Calculated properties

## Cs2K2Ag2SbBi in #6
PET-MAD-S 1.6 (machine-learned potential) results
cell volume V (Z = 1): 315.2 Å³

## Sr3Pd2Zn2P4 in #164
DFT-r2SCAN results
cell volume V (Z = 1): 235.1 Å³
volume per atom: 21.37 Å³

## Mg2TiAu3 in #123
PET-OMat-S (machine-learned potential) results
cell volume V (6 atoms): 106.6 Å³

## ordered Mg0.25Zn0.75O in #8
PET-OMAD-S (machine-learned potential) results
cell volume V (32 atoms): 378.8 Å³

## ZrTi4 in I4/m
EAM (force field) results
cell volume V: 188.0 Å³
number of formula units Z: 2

## Mn2O(PO4) in P21/c
r2SCAN+U results
cell volume V (32 atoms): 369.3 Å³

## Ti6IrPd in #187
DFT-PBEsol results
cell volume V (Z = 1): 125.1 Å³

## Mo3WO8 in P-6m2
PBE+D3(BJ) results
cell volume V: 137.4 Å³
number of formula units Z: 1
volume per atom: 11.45 Å³

## CaSrTi2O6 in #25
DFT-r2SCAN results
cell volume V (10 atoms): 118.2 Å³
volume per atom: 11.82 Å³

## FeRu2OsGeSi3 in #4
DFT-r2SCAN results
cell volume V (16 atoms): 209.8 Å³

## BiTlF6 in R-3
DFT-HSE06 results
cell volume V (hexagonal axes, 24 atoms): 503.3 Å³
volume per atom: 20.97 Å³

## Hf3Pd4Si4 in #71
DFT-r2SCAN results
cell volume V (22 atoms): 348.9 Å³

## Sr2OSe in #59
DFT-r2SCAN results
cell volume V: 197.3 Å³
number of atoms in the cell: 8
volume per atom: 24.66 Å³

## ZrTi2Ta6 in C2/m
SOGGA11 results
cell volume V: 340.3 Å³
number of atoms in the cell: 18
volume per atom: 18.90 Å³

## ZrV2C2 in #71
PET-MAD-S 1.6 (machine-learned potential) results
cell volume V: 125.4 Å³
number of formula units Z: 2
volume per atom: 12.54 Å³

## DyGeSe3 in #148
HSE06+D3 results
cell volume V (hexagonal axes): 770.4 Å³
number of formula units Z: 6

## InSiPS2 in P3m1
r2SCAN+rVV10 results
cell volume V (Z = 1): 107.8 Å³

## Cs3Pt2Ge2I in #63
r2SCAN+rVV10 results
cell volume V (Z = 4): 1210 Å³

## Fe2GaV in #225
DFT-PBEsol results
cell volume V: 179.8 Å³
number of formula units Z: 4
volume per atom: 11.23 Å³

## HgSnAsSb in #160
optB88-vdW results
cell volume V (hexagonal axes, Z = 3): 394.3 Å³
volume per atom: 32.86 Å³

## Y2MnIr4As3 in P-4m2
DFT-PBEsol results
remark: not the ground state
cell volume V: 170.4 Å³
number of atoms in the cell: 10

## Ba5Nb3O11 in #123
DFT-r2SCAN results
cell volume V (Z = 1): 294.7 Å³
volume per atom: 15.51 Å³

## RbHgInF6 in Pmmm
r2SCAN+rVV10 results
cell volume V (9 atoms): 175.0 Å³
volume per atom: 19.45 Å³

## Mg2Cd3Hg3Te8 in #16
DFT-r2SCAN results
cell volume V (16 atoms): 559.5 Å³

## LiBa2InS4 in #82
r2SCAN+rVV10 results
cell volume V (16 atoms): 418.6 Å³

## V3W in #225
DFT-PBEsol results
cell volume V (Z = 4): 217.4 Å³

## D019 Fe3Ga in #194
DFT-r2SCAN results
cell volume V: 97.38 Å³
number of atoms in the cell: 8
volume per atom: 12.17 Å³

## MgCd2Cu2O5 in #8
DFT-HSE06 results
remark: not the ground state
cell volume V (20 atoms): 252.6 Å³

## ordered Mg0.25Cd0.75S in #12
LC-ωPBE results
cell volume V: 304.7 Å³
number of atoms in the cell: 16

## ordered Sn0.25Si0.75 in #31
WC results
cell volume V (8 atoms): 188.7 Å³

## Cs3NbAl2C3 in #189
PET-OMat-S (machine-learned potential) results
cell volume V (9 atoms): 204.6 Å³
volume per atom: 22.74 Å³

## Bi7Ta3O18 in #12
DFT-r2SCAN results
cell volume V (112 atoms): 1634 Å³
volume per atom: 14.59 Å³